According to DFT (PBEsol), Pd$_{2}$LaMgGe$_{2}$ [P$\bar{3}$m1] has a unit cell volume of 113.7 Å³ and a number of atoms in the cell of 6.